Crystal  Symmetry  Case  Method  Result
cesium zinc tin chloride CsZnSnCl5  C2/c  Mössbauer signal from 119Sn nuclei  r²SCAN+rVV10  Sn isomer shift relative to CaSnO3 or SnO2 4.35 mm/s; tin quadrupole splitting Δ 0.90 mm/s; zz component of the Sn electric-field-gradient tensor in its principal axis system -10.8 ×10²¹ V/m²; electric field gradient asymmetry η at the tin nucleus 0.28
Ti-Mn-Fe-Sn compound TiMnFeSn  F-43m  Mössbauer signal from 119Sn nuclei  r²SCAN  Sn isomer shift relative to CaSnO3 or SnO2 1.29 mm/s; tin quadrupole splitting Δ 0.00 mm/s
In-Ga-Sn compound In2Ga6Sn  P-3m1  Mössbauer signal from 119Sn nuclei  r²SCAN  Sn isomer shift relative to CaSnO3 or SnO2 2.27 mm/s; tin quadrupole splitting Δ 0.63 mm/s; zz component of the Sn electric-field-gradient tensor in its principal axis system -7.55 ×10²¹ V/m²; electric field gradient asymmetry η at the tin nucleus 0.00
SnIn2SiP4  Fmm2  Mössbauer signal from 119Sn nuclei  r²SCAN  Sn isomer shift relative to CaSnO3 or SnO2 2.95 mm/s; tin quadrupole splitting Δ 0.49 mm/s; zz component of the Sn electric-field-gradient tensor in its principal axis system -5.94 ×10²¹ V/m²; electric field gradient asymmetry η at the tin nucleus 0.11